r2SCAN+rVV10 predicts that SnIr2Se5 in No. 10 has an energy above hull of 0.0 meV/atom, a cohesive energy of 4.48 eV/atom, a density of 8.36 g/cm³ and a formation energy with spin-orbit coupling of -0.454 eV/atom.

r2SCAN meta-GGA predicts that La2Fe2Ga in No. 71 has a plasma frequency of 1.89 eV, a rms Fermi velocity of 2.04 ×10⁵ m/s, a resistivity times mean free path of 30.6 ×10⁻¹⁶ Ω m², a lowest plasma frequency of 1.66 eV, a highest plasma frequency of 2.14 eV and a resistivity times mean free path along best axis of 24.3 ×10⁻¹⁶ Ω m².

HSE06 hybrid DFT gives CsTmBeSe3 in No. 11 (remark: 4f levels left out) a calculated least direct gap of 2.89 eV.

r2SCAN+rVV10 gives ZnBeTe2 in P-4m2 a mean Bader basin volume (Zn) of 16.4 Å³, a mean Bader basin volume (Be) of 3.2 Å³ and a mean Bader basin volume (Te) of 40.6 Å³.

r2SCAN meta-GGA gives MgZn3S4 in No. 115 (fixed MgCd3S4 cell) a mean distance to the nearest neighbour of 2.510 Å and a mean distance from the Zn site to its 4 nearest neighbours of 2.498 Å.

r2SCAN meta-GGA predicts that CaY5In3 in No. 193 has a formation energy of -0.50 eV per atom.

r2SCAN meta-GGA gives CaSc4Ir5 in No. 123 a formation energy of -0.94 eV per atom.

GGA-PBEsol predicts that HgGaAlSe3Te in P1 has a volume of 27.0 Å³ per atom.

r2SCAN meta-GGA predicts that YPt2In7 in No. 139 has a states at the Fermi level of 0.30 per eV per atom.

r2SCAN + SOC predicts that holes in zinc-blende BeS in F-43m has a Seebeck coefficient at 600 K (doping 1e+18 per cm³) of 679 μV/K, a Seebeck coefficient at 600 K (doping 1e+19 per cm³) of 482 μV/K, a Seebeck coefficient at 600 K (doping 1e+20 per cm³) of 288 μV/K and a Seebeck coefficient at 600 K (doping 1e+21 per cm³) of 120 μV/K.

r2SCAN meta-GGA predicts that Hf3CAs in No. 63 has a bulk modulus of 171 GPa.

HSE06 + SOC predicts that electrons in α-PbO2-type GeO2 in Pbcn has a Seebeck coefficient at 900 K (doping 1e+18 per cm³) of -461 μV/K, a Seebeck coefficient at 900 K (doping 1e+19 per cm³) of -267 μV/K and a Seebeck coefficient at 900 K (doping 1e+20 per cm³) of -103 μV/K.

rVV10 gives Eu2GaAl in No. 160 a density of 5.854 g/cm³, a mean distance to the nearest neighbour of 2.885 Å, a lattice constant a of 4.518 Å, a lattice constant c of 19.28 Å and a mean distance from the Eu site to its 6 nearest neighbours of 3.263 Å.

r2SCAN+rVV10 with HSE06 band edges gives F substituting for S in SrAu2S2 in No. 141 a zero phonon line (electron capture at charge +1) of 1.37 eV, a relaxation energy (electron capture at charge +1) of 0.82 eV, a mean phonon energy (electron capture at charge +1) of 21 meV, a classical barrier to nonradiative capture (electron capture at charge +1) of 0.09 eV, an emission peak if radiative (electron capture at charge +1) of 0.55 eV and an emission width at 300 K (electron capture at charge +1) of 0.50 eV.

r2SCAN meta-GGA predicts that Ba3BiTe2O9 in No. 164 has a plasma frequency of 2.64 eV, a rms Fermi velocity of 6.62 ×10⁵ m/s, a resistivity times mean free path of 47.5 ×10⁻¹⁶ Ω m², a lowest plasma frequency of 2.44 eV, a highest plasma frequency of 2.73 eV and a resistivity times mean free path along best axis of 44.5 ×10⁻¹⁶ Ω m².

r2SCAN meta-GGA predicts that V6MnNi in No. 200 has a nearest neighbours (V–V) of 2.32 Å, a nearest neighbours (V–Mn) of 2.60 Å and a nearest neighbours (V–Ni) of 2.61 Å.

r2SCAN+rVV10 gives C10H10Cl6N2O2U in P-1 an energy above hull of 196 meV/atom, a cohesive energy of 4.79 eV/atom, a density of 2.43 g/cm³ and a formation energy with spin-orbit coupling of -0.611 eV/atom.

r2SCAN meta-GGA predicts that MnAlSi2 in No. 12 has a density of 3.56 g/cm³, an energy above competing phases of 143 meV/atom, a cohesive energy of 4.13 eV/atom and a states at Fermi level of 0.26 per eV per atom.

r2SCAN+U gives Mg30NiAlO32 in No. 123 a nearest neighbours (Al–O) of 1.82 Å, a nearest neighbours (Mg–O) of 2.05 Å and a nearest neighbours (Ni–O) of 2.14 Å.

r2SCAN meta-GGA gives Mn2CuZn6 in No. 191 a log moment slope with log volume of 0.55 and a hydrostatic bulk modulus of 99.7 GPa.

HSE06 hybrid DFT gives the (110) surface of MgAlBO4 in Pnma (ending in BO over 2 O and O, from the bulk band edges) a surface ionization energy of 8.91 eV.

r2SCAN+U shifted to the HSE06 gap gives RbNiSbF6 in No. 143 a refractive index at 589 nm (across c) of 1.60 and a refractive index at 589 nm (along c) of 1.53.

r2SCAN + SOC predicts that TaNbCrMn in P4mm has an orbital moments (spins along c, Ta) of -0.020 μB, an orbital moments (spins along c, Nb) of -0.007 μB and an orbital moments (spins along c, Cr) of -0.014 μB.

r2SCAN meta-GGA gives Rb6IrF12 in No. 148 a net magnetic moment of 0.16 μB per atom.